With r2SCAN+rVV10, we obtain for tetragonal Cu6TaNbTe8 in P-4m2 a single-axis rms displacement u_rms (Cu, 0 K) of 0.049 Å, a single-axis rms displacement u_rms (Ta, 0 K) of 0.031 Å, a single-axis rms displacement u_rms (Nb, 0 K) of 0.035 Å and a single-axis rms displacement u_rms (Te, 0 K) of 0.038 Å.
With LDA, we obtain for monoclinic MoNbCN in P2_1/m (at the lattice parameters of TiNbCN) a density of states N(E) averaged over approximately EF ± 0.2 eV of 0.432 states/eV per atom.
With r2SCAN+SOC, we obtain for tetragonal PrPt3B in P4mm (remark: The undoped crystal's own electrons and holes change the coefficient by 10 μV/K or more up to 10²¹ per cm³ at 300 K, up to 10²¹ at 600 K and up to 10²¹ at 900 K, and the second set's often at heavier doping and lower temperature too. Those values, of which some even have their sign reversed, hang on the overlap, and on giving electrons and holes the same relaxation time. r2SCAN can close a real gap. In the DFT code and without spin-orbit coupling, HSE06 gives these bands no gap) an intrinsic thermopower at 300 K with a scattering rate proportional to the density of states of 5 μV/K, an intrinsic thermopower at 600 K with a scattering rate proportional to the density of states of 8 μV/K and an intrinsic thermopower at 900 K with a scattering rate proportional to the density of states of 11 μV/K.
With r2SCAN, we obtain for rhombohedral palladium in R-3m an E_f of 0.02 eV per atom.
Calculations on tetragonal Cd3ZnSe4 in I-42m (wavelength: 193) with HSE06 with independent particles yield an α_HSE06(193 nm) of 128.35 per μm and an ion-clamped IPA dielectric constant computed on HSE06 bands of 5.80.
With r2SCAN, we obtain for rhombohedral Y2NiZn16 in R3m a magnetization M of 0.00 μB/atom.
With r2SCAN+rVV10 with HSE06 band edges, we obtain for NbFeSb(110) on top of Dy2O2Te(103) (remark: 4f levels left out) a VBO (film relative to the substrate) of 0.60 eV and a CBO (film relative to the substrate) of 0.19 eV.
Calculations on tetragonal Hf2FeCo2IrAl2 in P-4m2 with r2SCAN yield a largest spin magnetic moment in an atom-centered sphere of 1.22 Bohr magnetons.
Calculations on N on O's site next to interstitial H in monoclinic HfO2 in P21/c with HSE06 (remark: the host may rearrange around N_O–H_i(+6); N_O–H_i(+6) may not be converged) yield a net spin magnetic moment ms at defect charge +6 of 0 Bohr magnetons.
With r2SCAN+rVV10, we obtain for rhombohedral Bi2SbAs in R3m a minimum Bi–As interatomic distance of 2.82 Å and a minimum Bi–Sb interatomic distance of 2.94 Å.
With r2SCAN, we obtain for orthorhombic Sc3Zr2Cu3 in Immm an absorptive part of the interband relative permittivity at 3 eV of 12 and an absorptive part of the interband relative permittivity at 5 eV of 7.9.
Calculations on the (010) surface plane of orthorhombic GaAlBAs3 in Imm2 (11.3 Å thick film) with LDA (remark: doubtful: it includes the strain energy of another functional's geometry) yield a surface formation energy of 0.84 J/m².
With r2SCAN+U, we obtain for monoclinic RbCrUO6 in P2_1/c an E_f of -2.61 eV per atom.
Calculations on GaAs/In0.125Ga0.875As0.25P0.75, coherently strained to (110)-oriented GaAs with HSE06+SOC yield a CBO (second layer relative to the first layer) of 0.150 eV, a VBO (first layer relative to the second layer) of 0.269 eV, a calculated Eg(first layer) of 1.304 eV and a calculated Eg(second layer) of 1.723 eV.
With r2SCAN+rVV10 with HSE06 band edges, we obtain for BaSb2O6(10-12) on top of triclinic HfZrO4(001) [baddeleyite (001)] a VBO (film relative to the substrate) of 0.62 eV and a CBO (film relative to the substrate) of 0.12 eV.
Calculations on tetragonal W3Pd2 in I4/mmm (+3% biaxial strain parallel to (110), zero out-of-plane strain) with r2SCAN yield a mean nearest-neighbour distance of 2.738 Å, a shortest Pd–X distance (X in the first shell) of 2.738 Å and a maximum distance from Pd to its first-shell neighbors of 2.934 Å.
With rVV10, we obtain for triclinic In2Br5Cl in P1 a bulk modulus of 17 GPa.
With r2SCAN, we obtain for cubic AgCuCr4Se8 in F-43m (remark: metallic, and in good metals electrons carry most of the heat) a Pugh's ratio B/G of 3.41, a vl of 4.27 km s⁻¹, a transverse elastic wave velocity vt of 1.96 km s⁻¹, an average sound velocity of 2.21 km s⁻¹, a Debye temperature (ΘD) of 239 K and a lower limit of lattice thermal conductivity of 0.60 W/m-K.
With r2SCAN+SOC, we obtain for electrons in CaTa2O3(PO4)2 in C2/c a Seebeck coefficient (1e+18 cm⁻³ doping, 300 K) of -675 μV/K, a Seebeck coefficient (1e+19 cm⁻³ doping, 300 K) of -477 μV/K, a Seebeck coefficient (1e+20 cm⁻³ doping, 300 K) of -281 μV/K and a Seebeck coefficient (1e+21 cm⁻³ doping, 300 K) of -96 μV/K.
With r2SCAN, we obtain for monoclinic Ce3Ru2In3 in C2/m an electric field gradient Vzz at Ru of 23.3 ×10²¹ V/m², a (Vxx − Vyy)/Vzz at the Ru site of 0.25, a magnitude of CQ(Ru) of 259 MHz and a frequency of the uppermost Ru NQR line of 76.9 MHz.
Calculations on cubic NiZn3 in Pm-3m with r2SCAN yield a partial DOS of Ni 3d states at EF per eV and Ni atom of 0.50 and a partial DOS of Zn 3d states at EF per eV and Zn atom of 0.008.
With r2SCAN+D3(BJ), we obtain for trigonal ZrPtS2Se2 in P3m1 a lowest q = 0 optical phonon frequency ν_opt (minus sign if imaginary) of 28.89 cm⁻¹.
With HSE06+SOC, we obtain for electrons in scheelite-type YVO4 in I41/a a maximum S²σ/τ at 300 K of 19 ×10¹⁰ W/(m K² s), a maximum S²σ/τ at 600 K of 32 ×10¹⁰ W/(m K² s) and a maximum S²σ/τ at 900 K of 34 ×10¹⁰ W/(m K² s).
Calculations on Ni substituting for Cu (14-fold site) in rhombohedral Cu17In2 in R-3m (1 of 34 replaced) with PBEsol yield a substitutional energy of 0.01 eV.
Calculations on tetragonal NbCoAl2 in P4/mmm with r2SCAN yield a CIE L* of 76, an a* of 1, a CIELAB b* of 0.00 and a chroma in the CIE L*a*b* colour space of 1.
With r2SCAN, we obtain for the (010) surface plane of orthorhombic La3Bi7 in Cmmm (13.1 Å thick film) a mean nearest-neighbour distance of 3.406 Å, a slab thickness between the outermost nuclei of 10.75 Å and a shortest interatomic distance d_min of 3.361 Å.
Calculations on Rb3Nd2AcS6 in C2/m with r2SCAN+rVV10 yield a minimum Nd–S interatomic distance of 2.87 Å, a minimum Ac–S interatomic distance of 2.98 Å and a minimum Rb–S interatomic distance of 3.29 Å.
With r2SCAN, we obtain for orthorhombic BaSrSiO4 in P2_12_12_1 (600 K) a Λ_median of heat-carrying phonons of 6.4 nm, a median group speed of heat-conducting phonon modes of 2.6 km s⁻¹ and a median relaxation time of heat-carrying phonons of 2.2 ps.
With r2SCAN, we obtain for the neutral Si vacancy in tetragonal EuPt2Si2 in P4/nmm (Wyck. 2b, frac. coords. 0.75 0.25 0.5, Si-rich environment) a defect formation energy (no ionic relaxation) of 1.66 eV and a total moment difference (final − initial) of 0.0 Bohr magnetons.
Calculations on HfCuGe in I4/mmm with r2SCAN yield a bulk modulus of 148 GPa.
With r2SCAN, we obtain for trigonal CrCdO6I in P-31c (FM spin arrangement) (remark: doubtful) a calculated E_gap of 1.17 eV.
With r2SCAN, we obtain for tetragonal RbBaAgVSe4 in I-4 a lowest q = 0 optical phonon frequency ν_opt (minus sign if imaginary) of 24.91 cm⁻¹.